DFT results

Within r²SCAN+U, CsMn2O4 in I-4 is found to have a net spin moment of 1.00 μB per atom. LaTiNbO6 in Pna21, #33 was studied in r²SCANh, where its net spin moment equals 0.00 μB per atom. Within r2SCAN, ScPb in P4/mmm, #123 (remark: the magnetic order is undecided) is found to have a net spin moment of 0.35 μB per atom. Within r²SCAN+U, Ca2Hg2FeO5 in R-3m, #166 is found to have a net spin moment of 0.00 μB per atom. BaNb4O10 in Pmm2 was studied in r2SCAN, where its net spin moment equals 0.00 μB per atom. Within r2SCAN, Fe5Co4Si3 in P-3m1, #164 is found to have a net spin moment of 1.33 μB per atom. Within r2SCAN, CaIrSb in Pnma, #62 is found to have a net spin moment of 0.00 μB per atom. Within r2SCAN, CeGd2Pt2 in R-3, #148 is found to have a net spin moment of 3.32 μB per atom. Within PBE, NaCaMoN3 in Cc, #9 is found to have a net spin moment of 0.00 μB per atom. Rh3TlB2 in P-6m2, #187 was studied in r²SCAN+rVV10, where its net spin moment equals 0.00 μB per atom. TlGaF4 in C2/c was studied in HSE06, where its net spin moment equals 0.00 μB per atom. Within r2SCAN, Y3NiC4 in Immm is found to have a net spin moment of 0.08 μB per atom. Li3CoFeO5 in C2, #5 was studied in r²SCAN+U (remark: the magnetic order is undecided), where its net spin moment equals 0.40 μB per atom. LuB2C4 in Pmma, #51 was studied in r2SCAN, where its net spin moment equals 0.00 μB per atom. Within r2SCAN, PtBi2 in P63/mmc, #194 is found to have a net spin moment of 0.00 μB per atom. MnFeGe in P-3m1, #164 was studied in PBE, where its net spin moment equals 0.36 μB per atom.